Calculations on Tl$_2$PaBr$_6$ (space group P2$_1$/c) with r2SCAN+rVV10 yield a closest Pa–Br contact distance of 2.79 Å and a closest Tl–Br contact distance of 3.32 Å.
With r2SCAN meta-GGA, we obtain for Rh$_4$SiP (space group R$\bar{3}$m) a shear modulus G of 71.7 GPa, a Young's modulus of 195 GPa, a transverse contraction ratio of 0.36, a mass density of 9.20 g/cm3, a bulk modulus under hydrostatic loading of 235 GPa and a universal anisotropy factor A$_U$ of 3.3.
With HSE06 hybrid DFT, we obtain for FeB (space group Cmcm) a net magnetization of 1.3 μB per atom. As measured, FeB (Pnma) has a saturation moment per atom of 0.56 μB (extrapolated to 0 K).
With r2SCAN meta-GGA, we obtain for Sc$_3$NiRu$_2$Sn$_3$ (space group P$\bar{6}$2m) an atomic volume of 18 Å^3/atom.